CuAg3I4 (space group P-43m); PBEsol; unit cell volume (Z = 1): 252.3 Å³
strontium titanium trioxide (space group Amm2, no. 38); rigid-ion Morse (force field) (remark: doubtful); cell volume V: 120.7 Å³; number of atoms in the cell: 10
PtNi2Si3 (space group P4/mmm); PBEsol; volume of the unit cell: 72.35 Å³; number of formula units Z: 1
Cd2HgSTe2 (space group Imm2, no. 44); Stillinger-Weber (force field); unit cell volume: 368.3 Å³; number of formula units Z: 2
Ti5FeSb6 (space group P-3m1, no. 164); r2SCAN; cell volume V (Z = 1): 258.5 Å³
In2AlNAs2 (space group I-4m2); r2SCAN+D3(BJ); cell volume V: 257.8 Å³; number of formula units Z: 2
TaNb2S2Se4 (space group P3m1); r2SCAN+rVV10; cell volume: 191.3 Å³; number of atoms in the cell: 9; volume per atom: 21.26 Å³
BaSr2Ag3P3 (space group P6_3/mcm, no. 193); r2SCAN; unit cell volume: 437.8 Å³; number of atoms in the cell: 18